{"formula": "TlFe2SnCl8", "sg": "No. 1", "xc": "r2SCAN+U+rVV10", "energy above hull (E_hull) [meV atom⁻¹]": 109, "density [g/cm³]": 3.51, "formation energy E_f calculated with spin–orbit coupling (SOC) [eV/atom]": -1.087}